Simulation summary

Formula	Symmetry	Method	Remark	Magnetic moment per formula unit [μB]
cubic ScNi4Sn	F-43m	r²SCAN	-	0.00
bixbyite Sc2O3	-	HSE	-	0.00
monoclinic Fe2CoB2	P2/m	PBEsol+SOC	another spin order may be lower	4.87
monoclinic GeMnSe4	C2/m	HSE	another spin order may be lower	2.90
orthorhombic Ge3Se4	P212121	r2SCAN+rVV10	-	0.00
monoclinic FePt2Ni6	C2/m	GGA-PBEsol	-	7.06
tetragonal SrGa2Se4	I-4	r2SCAN+D3	-	0.00
monoclinic CoCu5	P2/m	GGA-PBEsol	another spin order may be lower	1.28
cubic LiLa2Ru	Fm-3m	r²SCAN	-	0.00
tetragonal FrGdS4	P4/nbm	r2SCAN+rVV10	-	0.00
tetragonal GdCuSb2	P4/nmm	GGA-PBE	other calculations of this phase find no net moment	6.88
orthorhombic Ba2Pd2Au	Cmce	r²SCAN	-	0.00
SrCdSiS4	Ama2	r²SCAN	-	0.00
rhombohedral RaB2O4	R-3c	r2SCAN+rVV10	-	0.00
monoclinic KEuGeS4	P21	optB88-vdW	-	6.05
CuSiO3	P4/m	r2SCAN+U+rVV10	-	0.00
Ti4In2N	I41/amd	r²SCAN	-	0.00
triclinic Bi2O2(SO3)	P1	r²SCAN	-	0.00
MgZn2Te3	Cmc21	r²SCAN	-	0.00
rhombohedral Sb2TeSe2	R-3m	r2SCAN+D4	-	0.00
orthorhombic Fe4Co5Al3	Imm2	HSE	another spin order may be lower	18.0
trigonal Ti3Ta6C7Br2	P3m1	r²SCAN	-	0.00
rhombohedral YNi3	R-3m	r²SCAN	-	0.66
trigonal Co2TeO6	P-31m	r2SCAN+U	-	0.00